First-principles data

According to PBEsol+DMFT at 600 K, paramagnetic, tetragonal LiMnO2 has a DMFT instantaneous local magnetic moment of 3.954 μ_B, a long-lived local magnetic moment (DMFT) of 3.87 μ_B and a paramagnetic DMFT band gap of 2.4 eV.